Calculated properties

Calculations on a Cr7AlO12(0001) slab (space group R-3) with r²SCAN+U yield a surface energy of 1.59 J m⁻².